DFT results

With r²SCAN, we obtain for Ba₆CaMg (space group I4/mmm) (remark: doubtful: it relaxed to a cell whose proportions differ from the given one's by over 8%) a stiffness matrix element C33 of 10.33 GPa, a stiffness matrix element C44 of 9.07 GPa, a polycrystalline Poisson's ratio ν (Hill average) of 0.274, a polycrystalline longitudinal sound velocity of 2.219 km/s, a speed of sound (shear waves, polycrystal) of 1.238 km/s and a Debye temperature from elastic constants of 106.4 K.

Calculations on Mn2AlGaN (space group P4/mmm) with GGA-PBEsol yield a stiffness matrix element C33 of 274.8 GPa, a stiffness matrix element C44 of 46.52 GPa, a largest single-site spin moment (m_max) of 2.287 Bohr magnetons, a MCA energy (positive for easy-axis anisotropy) of 0.163 meV/atom, a magnetocrystalline anisotropy energy density (positive for an easy axis) of 2.267 MJ/m³ and an atomic orbital magnetic moment (most magnetic element) of 0.003 Bohr magnetons.

With r2SCAN+rVV10, we obtain for cubic perovskite BaZrO₃ a stiffness matrix element C33 of 330 GPa, a stiffness matrix element C44 of 91.9 GPa and a stiffness matrix element C66 of 91.9 GPa.

With GGA-PBEsol, we obtain for Pd₃Te (space group I4̄) a stiffness matrix element C33 of 183.1 GPa, a stiffness matrix element C44 of 4.60 GPa, a polycrystalline Poisson's ratio ν (Hill average) of 0.468, a polycrystalline longitudinal sound velocity of 3.883 km/s, a speed of sound (shear waves, polycrystal) of 0.954 km/s and a Debye temperature from elastic constants of 126.4 K.

Calculations on Li2MnCl4 (space group I-4) with GGA-PBEsol yield a stiffness matrix element C33 of 20.97 GPa, a stiffness matrix element C44 of 8.42 GPa and a polycrystalline Poisson's ratio ν (Hill average) of 0.375.

With SCAN, we obtain for pyrope (Mg₃Al₂Si₃O₁₂) a stiffness matrix element C33 of 309 GPa, a stiffness matrix element C44 of 92.4 GPa and a stiffness matrix element C66 of 92.4 GPa. Measurements on Mg3Al2Si3O12 (Ia-3d) find a C44 of 92 GPa (pyrope, single crystal, 298 K, adiabatic).

Calculations on Ga₂GeTe (space group I4̄2d) with GGA-PBEsol yield a stiffness matrix element C33 of 81.40 GPa, a stiffness matrix element C44 of 38.10 GPa, a polycrystalline Poisson's ratio ν (Hill average) of 0.255, a polycrystalline longitudinal sound velocity of 4.135 km/s, a speed of sound (shear waves, polycrystal) of 2.372 km/s and a Debye temperature from elastic constants of 263.9 K.